Calculated properties

[HSE06] Cu2CdGeSe2S2(010) surface (Fmm2, no. 42), terminated by a half layer of Cu, with Se beneath, from the bulk band edges: surface ionisation energy = 5.91 eV
[HSE06] calcium aluminum tantalum oxide (CaAlTaO5) (C2/c, no. 15), (11-2) surface plane, O-terminated, with O and CaAlO beneath, from the bulk band edges: surface ionisation energy = 8.77 eV